HSE06 gives YAg4Ir3(SO4)8 (C2/m) a volume of the conventional unit cell of 1314 Å³ and a number of formula units Z of 2.

r2SCAN+rVV10 gives sulvanite Cu3NbTe4 (#215) a unit cell volume (Z = 1) of 206.6 Å³.

LDA predicts that MgHgAsBr (#156) has a unit cell volume (Z = 1) of 117.1 Å³.

LDA gives zinc-blende gallium nitride (#216) a unit-cell volume (8 atoms) of 88.76 Å³ and a volume per atom of 11.10 Å³.